First-principles data

According to r2SCAN meta-GGA, La2Zn2Ge3 (#63) has a volume-normalized absorption cross section of a small nanosphere in water (400–700 nm) of 14 μm²/μm³ and a volume-normalized absorption cross section of a small nanosphere in water (700–1350 nm) of 5.6 μm²/μm³. At the r2SCAN meta-GGA level, interstitial silver diffusion in boron nitride (#216) (zinc-blende, neutral charge state, unpaired electrons: 1) shows an E_m (3D) of 2.86 eV. At the r2SCAN meta-GGA level, RhPdAl2 (#123) shows a N_4d(E_F) of Rh in states/(eV·Rh atom) of 0.29, a N_4d(E_F) of Pd in states/(eV·Pd atom) of 0.20 and a N_3p(E_F) of Al in states/(eV·Al atom) of 0.21. According to r2SCAN+rVV10, Cu2WS4 on Bi2Se3 has a binding energy per unit area of 12.38 meV/Å² and an interlayer separation of 3.22 Å. At the r2SCAN+rVV10 level, Na2LiNpCl8 (#10) shows a neptunium site moment of 2.18 Bohr magnetons. At the r2SCAN meta-GGA level, Ba3MgGa3 (#194) shows a density of states at the Fermi energy of 0.44 per eV per atom. At the r2SCAN+rVV10 level, K2Na2ThSe4 (C2/m) shows a K 3p electron count per atom (filled states) of 6.0, a K 3p-band center vs. VBM (occupied states) of -13.09 eV, a Th 6d electron count per atom (filled states) of 2.2, a Th 5f electron count per atom (filled states) of 0.6, a Th 5f-band center vs. VBM (occupied states) of -0.70 eV and a Se 4p electron count per atom (filled states) of 5.0. At the r2SCAN with spin–orbit coupling level, Rb2TaSCl5 (I4mm) shows a spin splitting of the valence band of 0.00 meV and a conduction-electron spin splitting of 0.00 meV.